| formula | symmetry | method | remark | result |
|---|---|---|---|---|
| Rh₃AuGe₄ | Pm | DFT (r2SCAN) | - | energy above the ground-state hull 0.0 meV atom⁻¹; crystal binding energy relative to isolated atoms 4.83 eV/atom; density of states at the Fermi energy 0.19 per eV per atom; Sommerfeld constant without mass enhancement 3.68 mJ/(mol K²); density 10.42 g cm⁻³; ΔE_f with SOC -0.431 eV/atom |
| CaAg₂Al | Pnma | DFT (r2SCAN) | - | energy above the ground-state hull 6 meV atom⁻¹; crystal binding energy relative to isolated atoms 3.14 eV/atom; density of states at the Fermi energy 0.32 per eV per atom; Sommerfeld constant without mass enhancement 3.08 mJ/(mol K²); density 5.58 g cm⁻³ |
| SrPd₃O₆ | Cmmm | DFT (r2SCAN) | - | constant-volume heat capacity at 50 K 24 J/(mol K); constant-volume heat capacity at 100 K 70 J/(mol K); constant-volume heat capacity at 200 K 146 J/(mol K); constant-volume heat capacity at 298 K 189 J/(mol K); constant-volume heat capacity at 600 K 231 J/(mol K); constant-volume heat capacity at 1000 K 243 J/(mol K) |
| non-crystalline silicon-antimony-selenium (16 at.% Si, 20 at.% Sb and 64 at.% Se) | - | r2SCAN+rVV10 | a learned potential made the glass | vibrational entropy at room temperature 4.80 k_B per atom; ZPE 30.6 meV atom⁻¹ |
| BeAl₂SiN₄ | I-42m | DFT (r2SCAN) | - | constant-volume heat capacity at 50 K 2.4 J/(mol K); constant-volume heat capacity at 100 K 17.6 J/(mol K); constant-volume heat capacity at 200 K 68.0 J/(mol K); constant-volume heat capacity at 298 K 111.2 J/(mol K); constant-volume heat capacity at 600 K 168.8 J/(mol K); constant-volume heat capacity at 1000 K 187.2 J/(mol K) |
| CaSc₂Zn₆ | P6/mmm | DFT (r2SCAN) | - | energy above the ground-state hull 40 meV atom⁻¹; crystal binding energy relative to isolated atoms 2.44 eV/atom; density of states at the Fermi energy 0.51 per eV per atom; Sommerfeld constant without mass enhancement 10.89 mJ/(mol K²); density 5.31 g cm⁻³ |
| BaYSn2 | P4/mmm | DFT (r2SCAN) | - | energy above the ground-state hull 108 meV atom⁻¹; crystal binding energy relative to isolated atoms 3.91 eV/atom; density of states at the Fermi energy 0.48 per eV per atom; Sommerfeld constant without mass enhancement 4.56 mJ/(mol K²); density 6.00 g cm⁻³; ΔE_f with SOC -0.745 eV/atom |
| Pr₇Ni₂Si₅ | Pnma | DFT (r2SCAN) | - | energy above the ground-state hull 0.0 meV atom⁻¹; density of states at the Fermi energy 0.65 per eV per atom; Sommerfeld constant without mass enhancement 21.3 mJ/(mol K²); density 6.00 g cm⁻³; μ_net without 4f moments 1.24 μB per formula unit |
| TiCu₂Ga | Fm-3m | PBEsol+DMFT | - | γ_el 4.560 mJ/(mol K²) |
| Hf₃VFe₄ | P4/mmm | DFT (r2SCAN) | - | energy above the ground-state hull 121 meV atom⁻¹; crystal binding energy relative to isolated atoms 5.38 eV/atom; density of states at the Fermi energy 0.58 per eV per atom; Sommerfeld constant without mass enhancement 10.88 mJ/(mol K²); density 11.19 g cm⁻³; ΔE_f with SOC -0.091 eV/atom |
| amorphous Hf75Ti16Sr9 oxide | - | r2SCAN+rVV10 | a learned potential made the glass | vibrational entropy at room temperature 2.45 k_B per atom; ZPE 67.5 meV atom⁻¹ |
| LaZrNbN3 | P21/m | DFT (r2SCAN) | - | energy above the ground-state hull 18 meV atom⁻¹; crystal binding energy relative to isolated atoms 6.68 eV/atom; density of states at the Fermi energy 0.32 per eV per atom; Sommerfeld constant without mass enhancement 4.50 mJ/(mol K²); density 7.53 g cm⁻³ |
| Ca₂MoO₄ | Pbca | r2SCAN+U | - | constant-volume heat capacity at 50 K 16.1 J/(mol K); constant-volume heat capacity at 100 K 56.0 J/(mol K); constant-volume heat capacity at 200 K 112.7 J/(mol K); constant-volume heat capacity at 298 K 139.3 J/(mol K); constant-volume heat capacity at 600 K 164.5 J/(mol K); constant-volume heat capacity at 1000 K 170.8 J/(mol K) |
| Sc4FeZn | C2/c | DFT (r2SCAN) | - | energy above the ground-state hull 96 meV atom⁻¹; crystal binding energy relative to isolated atoms 3.80 eV/atom; density of states at the Fermi energy 0.70 per eV per atom; Sommerfeld constant without mass enhancement 9.96 mJ/(mol K²); density 4.05 g cm⁻³ |
| Hg₂CdTe₂Se | Cmc2₁ | r2SCAN+rVV10 | - | lattice vibrational entropy at 50 K 82.8 J/(mol K); lattice vibrational entropy at 100 K 156.0 J/(mol K); lattice vibrational entropy at 200 K 249.6 J/(mol K); lattice vibrational entropy at 298 K 307.2 J/(mol K); lattice vibrational entropy at 600 K 410.4 J/(mol K); lattice vibrational entropy at 1000 K 486.6 J/(mol K) |
| amorphous molybdenum-yttrium-titanium (60 at.% Mo, 24 at.% Y and 16 at.% Ti) | - | DFT (r2SCAN) | a learned potential made the glass | vibrational entropy at room temperature 4.39 k_B per atom; ZPE 27.8 meV atom⁻¹ |